DFT results

1. Ba₂Ca₆Ir (#225), 193Ir Mössbauer parameters: r²SCAN isomer shift (IS) at the Ir site relative to Ir metal 2.61 mm/s, quadrupole splitting ΔEQ of Ir 0.00 mm/s
2. MnIrZn₄ (#63), 193Ir Mössbauer parameters: r²SCAN isomer shift (IS) at the Ir site relative to Ir metal -0.69 mm/s
3. Sr₆IrCu (#12), 193Ir Mössbauer parameters: r2SCAN+rVV10 isomer shift (IS) at the Ir site relative to Ir metal 2.89 mm/s
4. Sc2HfIr2 (P-3m1), 193Ir Mössbauer spectrum: r²SCAN isomer shift (IS) at the Ir site relative to Ir metal 2.22 mm/s
5. ScRuIrGa (F-43m), 193Ir Mössbauer spectrum: r²SCAN isomer shift (IS) at the Ir site relative to Ir metal -0.18 mm/s, quadrupole splitting ΔEQ of Ir 0.00 mm/s
6. Mg₂IrGa (#194), 193Ir Mössbauer parameters: r²SCAN isomer shift (IS) at the Ir site relative to Ir metal 0.65 mm/s